Computed values

DFT-r2SCAN gives wurtzite ZnS (P63mc) a unit cell volume of 78.40 Å³, a number of formula units Z of 2 and a volume per atom of 19.60 Å³.
DFT-PBE gives Ca3Er2Ni17Ge8 (Amm2, #38) a unit cell volume (60 atoms) of 895.8 Å³.